crystal, space group, theory, mean interband ε2 from 800 to 2500 nm
Sc4Rh3Al16, "P4/mmm, no. 123", r2SCAN meta-GGA, 34
Ti6Fe5, Immm, r2SCAN meta-GGA, 18
MgPd8In2, C2/m, r2SCAN meta-GGA, 37
Ti2AsSe2, "R-3m, no. 166", r2SCAN+rVV10, 19
LaPtAgSn2, "P4/nmm, no. 129", r2SCAN meta-GGA, 20
CaCuSn, "Pnma, no. 62", r2SCAN meta-GGA, 18
Zr4IrPd3, Pm, r2SCAN meta-GGA, 37
Zr2TaMo3, R-3m, r2SCAN meta-GGA, 45
ScCoSn3, "Cmmm, no. 65", r2SCAN meta-GGA, 16
Hf3RhPd2Al3, "P-62m, no. 189", r2SCAN meta-GGA, 26
ZrPdIn, "P-62m, no. 189", r2SCAN meta-GGA, 29
NbRh6Sn, "P4/mmm, no. 123", r2SCAN meta-GGA, 52